DFT results

Ti$_3$VC$_4$ (titanium vanadium carbide) (space group I4/mmm) by r2SCAN => bare intraband plasma frequency ħω_p 4.42 eV, lowest bulk plasmon energy 12.34 eV, opaque-surface solar absorptance α$_{sol}$ 50 %, visible transmittance T$_{vis}$ at a film thickness of 10 nm 20 %, hyperbolic bandwidth 0.00 eV, average imaginary part of the interband relative permittivity (800–2500 nm) 14
intermetallic Li$_5$Ca$_7$Sn$_{11}$ (space group Cmcm) by r2SCAN => bare intraband plasma frequency ħω_p 2.18 eV, smallest principal value of unscreened ħω_p 0.69 eV, lowest bulk plasmon energy 12.36 eV, opaque-surface solar absorptance α$_{sol}$ 53 %, visible transmittance T$_{vis}$ at a film thickness of 10 nm 24 %, hyperbolic bandwidth 0.77 eV
YbCu4In (space group F-43m) by r2SCAN => bare intraband plasma frequency ħω_p 4.06 eV, lowest bulk plasmon energy 9.94 eV, opaque-surface solar absorptance α$_{sol}$ 40 %, visible transmittance T$_{vis}$ at a film thickness of 10 nm 14 %, average imaginary part of the interband relative permittivity (800–2500 nm) 31
intermetallic YScW$_4$ (space group F-43m) by r2SCAN => bare intraband plasma frequency ħω_p 5.16 eV, lowest bulk plasmon energy 19.10 eV, opaque-surface solar absorptance α$_{sol}$ 36 %, visible transmittance T$_{vis}$ at a film thickness of 10 nm 13 %, average imaginary part of the interband relative permittivity (800–2500 nm) 41
intermetallic Hf$_4$ZrGa (space group C2/m) by r2SCAN => bare intraband plasma frequency ħω_p 3.14 eV, smallest principal value of unscreened ħω_p 2.91 eV, lowest bulk plasmon energy 16.93 eV, −ε$_1$/ε$_2$ at 633 nm 0.25, opaque-surface solar absorptance α$_{sol}$ 38 %, visible transmittance T$_{vis}$ at a film thickness of 10 nm 23 %
intermetallic Ca$_2$Pt$_4$AuGa$_3$ (space group P-4m2) by r2SCAN => bare intraband plasma frequency ħω_p 4.42 eV, smallest principal value of unscreened ħω_p 4.22 eV, lowest bulk plasmon energy 12.85 eV, −ε$_1$/ε$_2$ at 633 nm 0.43, opaque-surface solar absorptance α$_{sol}$ 37 %, visible transmittance T$_{vis}$ at a film thickness of 10 nm 29 %
intermetallic ScHf$_2$Pd$_3$ (space group Imma) by r2SCAN => bare intraband plasma frequency ħω_p 4.07 eV, smallest principal value of unscreened ħω_p 3.60 eV, lowest bulk plasmon energy 11.56 eV, −ε$_1$/ε$_2$ at 633 nm 0.58, opaque-surface solar absorptance α$_{sol}$ 40 %, visible transmittance T$_{vis}$ at a film thickness of 10 nm 50 %
Y$_4$GePTe$_2$ (space group P2/m) by r2SCAN+rVV10 => bare intraband plasma frequency ħω_p 3.41 eV, smallest principal value of unscreened ħω_p 2.91 eV, lowest bulk plasmon energy 0.97 eV, extent of the optically clear region above the plasmon energy 0.00 eV, opaque-surface solar absorptance α$_{sol}$ 64 %, visible transmittance T$_{vis}$ at a film thickness of 10 nm 45 %
Sr3NiC4 (space group C2/m) by r2SCAN => bare intraband plasma frequency ħω_p 2.60 eV, smallest principal value of unscreened ħω_p 1.87 eV, lowest bulk plasmon energy 11.42 eV, opaque-surface solar absorptance α$_{sol}$ 65 %, visible transmittance T$_{vis}$ at a film thickness of 10 nm 54 %, hyperbolic bandwidth 0.00 eV
Zr$_2$BiSb (zirconium bismuth antimonide) (space group P6$_3$/mmc) by r2SCAN+rVV10 => bare intraband plasma frequency ħω_p 2.34 eV, smallest principal value of unscreened ħω_p 1.92 eV, lowest bulk plasmon energy 16.69 eV, opaque-surface solar absorptance α$_{sol}$ 48 %, visible transmittance T$_{vis}$ at a film thickness of 10 nm 30 %, hyperbolic bandwidth 0.00 eV
ordered Zr$_{0.5}$Ti$_{0.5}$Co$_2$ (space group F-43m) by r2SCAN => bare intraband plasma frequency ħω_p 3.27 eV, lowest bulk plasmon energy 9.81 eV, −ε$_1$/ε$_2$ at 633 nm 0.13, opaque-surface solar absorptance α$_{sol}$ 37 %, visible transmittance T$_{vis}$ at a film thickness of 10 nm 18 %, average imaginary part of the interband relative permittivity (800–2500 nm) 57
TaNb2Ru (space group P4/mmm) by r2SCAN => bare intraband plasma frequency ħω_p 5.81 eV, smallest principal value of unscreened ħω_p 5.61 eV, lowest bulk plasmon energy 14.10 eV, −ε$_1$/ε$_2$ at 633 nm 0.20, opaque-surface solar absorptance α$_{sol}$ 31 %, visible transmittance T$_{vis}$ at a film thickness of 10 nm 11 %
Hf3PtAu2Zn3 (space group P-62m) by r2SCAN => bare intraband plasma frequency ħω_p 3.45 eV, smallest principal value of unscreened ħω_p 1.87 eV, lowest bulk plasmon energy 14.18 eV, opaque-surface solar absorptance α$_{sol}$ 45 %, visible transmittance T$_{vis}$ at a film thickness of 10 nm 19 %, hyperbolic bandwidth 0.00 eV
intermetallic Zr$_5$Ru$_4$Ga (space group P4/mmm) by r2SCAN => bare intraband plasma frequency ħω_p 2.88 eV, smallest principal value of unscreened ħω_p 2.48 eV, lowest bulk plasmon energy 14.08 eV, opaque-surface solar absorptance α$_{sol}$ 43 %, visible transmittance T$_{vis}$ at a film thickness of 10 nm 19 %, hyperbolic bandwidth 0.00 eV
Sr2RhCu3Sn4 (space group P-4m2) by r2SCAN => bare intraband plasma frequency ħω_p 4.90 eV, smallest principal value of unscreened ħω_p 2.16 eV, lowest bulk plasmon energy 12.35 eV, −ε$_1$/ε$_2$ at 633 nm 0.84, opaque-surface solar absorptance α$_{sol}$ 36 %, visible transmittance T$_{vis}$ at a film thickness of 10 nm 43 %
intermetallic SrPdAl (space group Pbcm) by r2SCAN => bare intraband plasma frequency ħω_p 3.25 eV, smallest principal value of unscreened ħω_p 1.91 eV, lowest bulk plasmon energy 8.71 eV, −ε$_1$/ε$_2$ at 633 nm 0.31, opaque-surface solar absorptance α$_{sol}$ 42 %, visible transmittance T$_{vis}$ at a film thickness of 10 nm 30 %
intermetallic Hf$_2$Rh$_9$Sn (space group P4/mmm) by r2SCAN => bare intraband plasma frequency ħω_p 4.65 eV, smallest principal value of unscreened ħω_p 3.88 eV, lowest bulk plasmon energy 10.43 eV, −ε$_1$/ε$_2$ at 633 nm 0.60, opaque-surface solar absorptance α$_{sol}$ 35 %, visible transmittance T$_{vis}$ at a film thickness of 10 nm 24 %
intermetallic Zr$_5$CuPb$_3$ (space group P6$_3$/mcm) by r2SCAN => bare intraband plasma frequency ħω_p 2.70 eV, smallest principal value of unscreened ħω_p 1.73 eV, lowest bulk plasmon energy 15.43 eV, opaque-surface solar absorptance α$_{sol}$ 49 %, visible transmittance T$_{vis}$ at a film thickness of 10 nm 25 %, hyperbolic bandwidth 0.00 eV
Ce3Ga (space group Pm-3m) by r2SCAN => bare intraband plasma frequency ħω_p 2.89 eV, lowest bulk plasmon energy 11.21 eV, −ε$_1$/ε$_2$ at 633 nm 0.29, opaque-surface solar absorptance α$_{sol}$ 34 %, visible transmittance T$_{vis}$ at a film thickness of 10 nm 16 %, average imaginary part of the interband relative permittivity (800–2500 nm) 60
Pd$_3$Te$_2$Se$_2$ (space group C2/m) by r2SCAN => bare intraband plasma frequency ħω_p 3.39 eV, smallest principal value of unscreened ħω_p 2.68 eV, lowest bulk plasmon energy 17.84 eV, −ε$_1$/ε$_2$ at 633 nm 0.85, opaque-surface solar absorptance α$_{sol}$ 30 %, visible transmittance T$_{vis}$ at a film thickness of 10 nm 29 %
CaIr3Sn2 (space group P6/mmm) by r2SCAN => bare intraband plasma frequency ħω_p 5.30 eV, smallest principal value of unscreened ħω_p 2.74 eV, lowest bulk plasmon energy 15.19 eV, −ε$_1$/ε$_2$ at 633 nm 0.31, opaque-surface solar absorptance α$_{sol}$ 38 %, visible transmittance T$_{vis}$ at a film thickness of 10 nm 35 %
Ba2Au2SnAs (space group P-6m2) by r2SCAN => bare intraband plasma frequency ħω_p 3.06 eV, smallest principal value of unscreened ħω_p 0.47 eV, lowest bulk plasmon energy 10.61 eV, opaque-surface solar absorptance α$_{sol}$ 56 %, visible transmittance T$_{vis}$ at a film thickness of 10 nm 41 %, hyperbolic bandwidth 0.35 eV
intermetallic Ta$_3$Pd$_2$Pt$_2$ (space group Cmmm) by r2SCAN => bare intraband plasma frequency ħω_p 5.06 eV, smallest principal value of unscreened ħω_p 2.73 eV, lowest bulk plasmon energy 13.94 eV, −ε$_1$/ε$_2$ at 633 nm 0.23, opaque-surface solar absorptance α$_{sol}$ 36 %, visible transmittance T$_{vis}$ at a film thickness of 10 nm 20 %
PtGaO$_2$ (platinum gallium oxide) (space group R-3m) by r2SCAN => bare intraband plasma frequency ħω_p 4.54 eV, smallest principal value of unscreened ħω_p 0.49 eV, lowest bulk plasmon energy 4.80 eV, extent of the optically clear region above the plasmon energy 0.00 eV, opaque-surface solar absorptance α$_{sol}$ 55 %, visible transmittance T$_{vis}$ at a film thickness of 10 nm 66 %
intermetallic Ti$_5$Rh$_4$Zn (space group P4/mmm) by r2SCAN => bare intraband plasma frequency ħω_p 4.60 eV, smallest principal value of unscreened ħω_p 2.71 eV, lowest bulk plasmon energy 12.16 eV, −ε$_1$/ε$_2$ at 633 nm 0.02, opaque-surface solar absorptance α$_{sol}$ 43 %, visible transmittance T$_{vis}$ at a film thickness of 10 nm 33 %
intermetallic Hf$_4$RhGa (space group I422) by r2SCAN => bare intraband plasma frequency ħω_p 3.16 eV, smallest principal value of unscreened ħω_p 1.69 eV, lowest bulk plasmon energy 16.60 eV, −ε$_1$/ε$_2$ at 633 nm 0.51, opaque-surface solar absorptance α$_{sol}$ 36 %, visible transmittance T$_{vis}$ at a film thickness of 10 nm 30 %
Y$_8$SbAs$_3$Te$_4$ (space group R-3m) by r2SCAN+rVV10 => bare intraband plasma frequency ħω_p 3.56 eV, smallest principal value of unscreened ħω_p 2.89 eV, lowest bulk plasmon energy 1.49 eV, extent of the optically clear region above the plasmon energy 0.00 eV, opaque-surface solar absorptance α$_{sol}$ 61 %, visible transmittance T$_{vis}$ at a film thickness of 10 nm 58 %
LaSeS (space group I4/mmm) by r2SCAN => bare intraband plasma frequency ħω_p 5.05 eV, smallest principal value of unscreened ħω_p 0.58 eV, lowest bulk plasmon energy 10.79 eV, opaque-surface solar absorptance α$_{sol}$ 49 %, hyperbolic bandwidth 1.81 eV
LaMg3Ir2 (space group C2/m) by r2SCAN => bare intraband plasma frequency ħω_p 2.89 eV, smallest principal value of unscreened ħω_p 2.47 eV, lowest bulk plasmon energy 11.61 eV, −ε$_1$/ε$_2$ at 633 nm 0.13, opaque-surface solar absorptance α$_{sol}$ 40 %, visible transmittance T$_{vis}$ at a film thickness of 10 nm 23 %
intermetallic ZrRhZn$_4$ (space group F-43m) by r2SCAN => bare intraband plasma frequency ħω_p 1.83 eV, lowest bulk plasmon energy 14.71 eV, opaque-surface solar absorptance α$_{sol}$ 47 %, visible transmittance T$_{vis}$ at a film thickness of 10 nm 17 %, average imaginary part of the interband relative permittivity (800–2500 nm) 17
Ti5Sn (space group P-62m) by r2SCAN => bare intraband plasma frequency ħω_p 2.71 eV, smallest principal value of unscreened ħω_p 2.20 eV, lowest bulk plasmon energy 17.18 eV, −ε$_1$/ε$_2$ at 633 nm 0.08, opaque-surface solar absorptance α$_{sol}$ 41 %, visible transmittance T$_{vis}$ at a film thickness of 10 nm 19 %
GeNb$_3$S$_6$ (space group P6$_3$/mcm) by r2SCAN => bare intraband plasma frequency ħω_p 2.33 eV, smallest principal value of unscreened ħω_p 0.75 eV, lowest bulk plasmon energy 0.83 eV, extent of the optically clear region above the plasmon energy 0.00 eV, opaque-surface solar absorptance α$_{sol}$ 65 %, visible transmittance T$_{vis}$ at a film thickness of 10 nm 35 %